DFT results

DFT (LDA) run on Pb2Cr3As2O2 (space group I-4m2), -2% biaxial strain in the (001) plane finished: density of states N(E) averaged over approximately EF ± 0.2 eV = 0.676 states/eV per atom, near-EF spin polarization = 35.09 %, largest single-site spin moment (m_max) = 2.969 Bohr magnetons
DFT-HSE06 run on Mn2P (space group I4/mcm), strained +2.4% in shear between [001] and [110] finished: density of states N(E) averaged over approximately EF ± 0.2 eV = 0.559 states/eV per atom, E(ε) − E(0) = -1.493 meV atom⁻¹, tangential stress = 2.916 GPa
rSCAN run on CSi3 (space group P3m1) finished: density of states N(E) averaged over approximately EF ± 0.2 eV = 0.180 states/eV per atom, mean carrier speed at the Fermi energy = 4.848 10⁵ m/s
vdW-DF-cx run on VZr2Si2 (space group P4/mbm) finished: density of states N(E) averaged over approximately EF ± 0.2 eV = 0.581 states/eV per atom
MS-B86bl run on SnInAu4Sb2 (space group I4/mmm) (remark: doubtful) finished: density of states N(E) averaged over approximately EF ± 0.2 eV = 0.499 states/eV per atom
rev-vdW-DF2 run on Ti3SeTe5 (space group P3m1), +1.5% shear strain between [1-100] and [11-20] finished: density of states N(E) averaged over approximately EF ± 0.2 eV = 0.491 states/eV per atom, E(ε) − E(0) = 0.655 meV atom⁻¹, tangential stress = 0.525 GPa
DFT-PBEsol run on MnNi4Ge, (100) film, about 11 Å thick (on the ordered crystal's own axes), with Fe for the outermost Ni finished: density of states N(E) averaged over approximately EF ± 0.2 eV = 1.105 states/eV per atom, near-EF spin polarization = -6.11 %, largest single-site spin moment (m_max) = 2.839 Bohr magnetons
HSE12s run on Ni3FeAl4 (space group P4/mmm) finished: density of states N(E) averaged over approximately EF ± 0.2 eV = 0.264 states/eV per atom, modulus of rigidity (Hill average) = 108.4 GPa, Hill Young's modulus EH = 270.3 GPa, single-crystal elastic constant C11 = 273.4 GPa, single-crystal elastic constant C12 = 153.1 GPa, single-crystal elastic constant C13 = 99.98 GPa